Computed values

Compound; Symmetry; lab value; Method; Result
SiAsS; P-1, no. 2; -; r2SCAN+rVV10; "CV,m at 50 K 16.8 J/(mol K); CV,m at 100 K 34.5 J/(mol K); CV,m at 200 K 54.9 J/(mol K); CV,m at 298 K 63.9 J/(mol K); CV,m at 600 K 71.7 J/(mol K); CV,m at 1000 K 73.8 J/(mol K)"
Ti4AlC3; P6_3/mmc, no. 194; -; r2SCAN, harmonic, at constant volume; harmonic heat capacity CV at 298 K (r2SCAN) 144.8 J/(mol K)
SrAl2Ge2O8; P-3; -; r²SCAN; "S_vib(50 K) 18 J/(mol K); S_vib(100 K) 65 J/(mol K); S_vib(200 K) 160 J/(mol K); S_vib(298 K) 240 J/(mol K); S_vib(600 K) 424 J/(mol K); S_vib(1000 K) 577 J/(mol K)"
BiSb5; Cc, no. 9; -; r2SCAN+rVV10; "energy above the convex hull 5 meV per atom; cohesive energy 2.75 eV per atom; electronic density of states at the Fermi level N(EF) 0.03 per eV per atom; band value of the electronic specific heat coefficient 0.42 mJ/(mol K²); density ρ 7.16 g cm⁻³; formation energy per atom including spin-orbit coupling 0.010 eV per atom"
Ni3Bi2S2; C2/m, no. 12; Ni3Bi2S2 (parkerite, Pmc21): density = 8.4 g/cm³; r²SCAN; "energy above the convex hull 0.0 meV per atom; cohesive energy 3.81 eV per atom; electronic density of states at the Fermi level N(EF) 0.29 per eV per atom; band value of the electronic specific heat coefficient 4.83 mJ/(mol K²); density ρ 8.48 g cm⁻³; formation energy per atom including spin-orbit coupling -0.289 eV per atom"
IrCoIn2; P4/mmm, no. 123; -; PBEsol+DMFT; Sommerfeld constant 16.552 mJ/(mol K²)
hexagonal K3Bi; P63/mmc; -; PET-OMAD-S (machine-learned potential); "lowest optical phonon frequency at Γ (imaginary shown as negative) 28.32 cm^-1; direction-averaged CLTE at 300 K 35.64 ×10⁻⁶ K⁻¹; linear thermal expansion coefficient perpendicular to the c axis at 300 K 42.19 ×10⁻⁶ K⁻¹; linear thermal expansivity along c at 300 K 22.55 ×10⁻⁶ K⁻¹; mode-averaged Grüneisen parameter at T = 300 K 1.210; Cp at 300 K 102.32 J/(mol K)"
α-strontium monouranate (SrUO4); -; standard entropy = 153.2 J/(mol K) (α, 298.15 K, adiabatic calorimetry); r²SCAN; "S_vib(50 K) 9.0 J/(mol K); S_vib(100 K) 33.0 J/(mol K); S_vib(200 K) 84.6 J/(mol K); S_vib(298 K) 127.8 J/(mol K); S_vib(600 K) 220.2 J/(mol K); S_vib(1000 K) 294.0 J/(mol K)"